Simulation summary

CdAs2(100) (I4122)/AlF3(0001) (R-3c) stack / r2SCAN+rVV10 / work of interfacial separation: 0.667 J/m² / shortest interfacial contact distance: 2.22 angstrom / dipole potential step across the interface: -3.07 eV
TiIrSi (Pnma) / PBEsol+DMFT / largest paramagnetic-state d-shell local moment at long times: 0.190 Bohr magnetons / largest unscreened (instantaneous) d-shell local moment: 1.604 Bohr magnetons / m*/m_band: 1.144
Sc3GaO6 (R-3, no. 148) / an optimally tuned hybrid with spin-orbit coupling / theoretical bandgap: 6.97 eV
SbB3N4 (Amm2, no. 38) / r2SCAN (remark: doubtful) / enthalpy of formation: -0.41 eV/atom